Calculated properties

Within GGA-PBEsol, tetragonal HfPd$_3$Zn$_2$ in P4/mmm (cell parameters taken from NbPd$_3$Zn$_2$) is found to have a resistivity ρ at 300 K of 11 uOhm cm. rhombohedral Ti$_3$Mo$_3$RhCu in R3 was studied in r²SCAN, where its resistivity ρ at 300 K equals 107 uOhm cm. Within r²SCAN, monoclinic Ti$_3$CN$_2$ in C2/m is found to have a resistivity ρ at 300 K of 16 uOhm cm. tetragonal TiZnGa$_2$ in P4/mmm was studied in r²SCAN, where its resistivity ρ at 300 K equals 8 uOhm cm.